Crystal	Space group	Theory	Long-wavelength refractive index	Electronic dielectric constant	589 nm refractive index	Long-wavelength refractive-index anisotropy	Refractive-index anisotropy at 589 nm	Vd
PdZnF₄	C2/c, No. 15	r2SCAN shifted to the HSE06 gap	1.66	2.77	1.69	0.036	0.043	30